## AlMgNi2 in P4/mmm, (110) facet, 4.1 Å thick layer
PBEsol+DMFT results
electronic heat capacity coefficient γ: 8.032 mJ/(mol K²)

## La3Ni2N6 in I4/mmm, at 6 GPa
PBEsol+DMFT results
electronic heat capacity coefficient γ: 9.79 mJ/(mol K²)

## Cu2S2Se2TiZn in Ama2
PBEsol+DMFT results
electronic heat capacity coefficient γ: 16.032 mJ/(mol K²)

## Sc4IrCoPt2 in R-3m
PBEsol+DMFT results
electronic heat capacity coefficient γ: 20.912 mJ/(mol K²)

## ScCrIr6 in P4/mmm, on the lattice of TiCrIr6
PBEsol+DMFT results
electronic heat capacity coefficient γ: 12.456 mJ/(mol K²)

## Pd6Pt in C2/m
PBEsol+DMFT results
electronic heat capacity coefficient γ: 34.650 mJ/(mol K²)

## GaNiZn in P42/mmc
PBEsol+DMFT results
electronic heat capacity coefficient γ: 2.793 mJ/(mol K²)

## Ga2LaMgNi2 in P-3m1, biaxially strained by +0.8% in the (0001) plane
PBEsol+DMFT results
electronic heat capacity coefficient γ: 9.444 mJ/(mol K²)